At the a dielectric-dependent hybrid with spin–orbit coupling level, the junction between β-AlGaO3 and β-Ga0.5Al1.5O3, strained to β-AlGaO3 (001) (remark: this method failed a lab check: barrier for holes) shows a valence band offset ΔEv (positive if lower in the second layer) of 0.181 eV.